Computed values

Ca1 O6 Sr2 Ta1 (space group C2/m) by r²SCAN → volume of the unit cell (20 atoms) 288.4 Å³